When NbSe2Br2 in C2/m is calculated with rVV10, the cell volume V is 528.4 Å³ and the number of atoms in the cell is 20.